Computed values

* 3R-calcium disilicide: DFT (PBE) cell volume (hexagonal axes, 9 atoms) 203.4 Å³, volume per atom 22.60 Å³
* BiIn2O3F3 (space group P21/c): r2SCAN meta-GGA cell volume V 483.5 Å³, number of formula units Z 4
* Na₃Fe₂(PO₄)₃ (space group C2/c, #15): r2SCAN meta-GGA unit-cell volume (80 atoms) 951.2 Å³
* SrMg (space group Pm-3m, #221): DFT-LDA cell volume (Z = 1) 66.92 Å³
* TlIn₄I₂Br₃ (space group Imm2, #44): DFT (PBEsol) cell volume (Z = 2) 729.7 Å³
* LaOBr (lanthanum oxybromide) (space group P4/nmm, #129): r²SCAN+rVV10 cell volume 127.3 Å³, number of atoms in the cell 6
* D019 Ti₃Sn: PET-MAD-S 1.6 (machine-learned potential) unit-cell volume (8 atoms) 143.8 Å³, volume per atom 17.98 Å³
* AuAlSn₂ (space group P-3m1, #164): MACE-MPA-0 (machine-learned potential) conventional cell volume (Z = 1) 95.47 Å³
* GeTi3O8 (space group P-4m2): DFT (PBE) unit cell volume (Z = 1) 138.9 Å³, volume per atom 11.58 Å³
* Ag₂MgGeS₂Te₂ (space group Fmm2, #42): r2SCAN meta-GGA unit-cell volume (Z = 4) 857.0 Å³
* PdCu (space group P-6m2, #187): AM05 unit cell volume 26.23 Å³, number of atoms in the cell 2, volume per atom 13.11 Å³
* SrAl₂O₄ (strontium aluminate) (space group I-4, #82): r2SCAN meta-GGA unit cell volume 204.3 Å³, number of formula units Z 2
* ScGa₄N₅ (space group I4/m, #87): PET-OMAD-S+D3(BJ) (machine-learned potential) cell volume 192.1 Å³, number of formula units Z 2
* V₄ZnC₂Sb (space group P-6m2, #187): r²SCAN+SOC volume of the conventional unit cell 101.7 Å³, number of formula units Z 1, volume per atom 12.71 Å³
* PbHfCl₆ (space group C2, #5): r²SCAN+rVV10 unit cell volume (16 atoms) 478.6 Å³, volume per atom 29.91 Å³
* L12 Pd3Au (space group Pm-3m): DFT (PBEsol) cell volume V (4 atoms) 60.49 Å³, volume per atom 15.12 Å³